Simulation summary

Cd₂CoC₁₀N₄O₈H₁₄Cl₄ (space group P1̄) was studied in HSE06 (remark: another spin order may be lower), where its net magnetic moment equals 3.00 μB per formula unit.
Within PBE, Fe3V2Sn3 (space group Ibam) (remark: another spin order may be lower) is found to have a net magnetic moment of 6.14 μB per formula unit.
Within r2SCAN, Sc3InO6 (space group R3) is found to have a net magnetic moment of 0.00 μB per formula unit.
AlIr2O6 (space group Cmmm) was studied in r2SCAN, where its net magnetic moment equals 0.17 μB per formula unit.
Within r2SCAN, TlCrW2O8 (space group P-3m1) (remark: another spin order may be lower) is found to have a net magnetic moment of 3.0 μB per formula unit.
LiYPd2As2 (space group P63/mmc) was studied in r2SCAN, where its net magnetic moment equals 0.00 μB per formula unit.
Ag₂CaO₅Sr₂ (space group Immm) was studied in r2SCAN+rVV10, where its net magnetic moment equals 0.00 μB per formula unit.
Within optB88-vdW, Co₃MnNi₃Pt (space group P4mm) (remark: another spin order may be lower) is found to have a net magnetic moment of 10.24 μB per formula unit.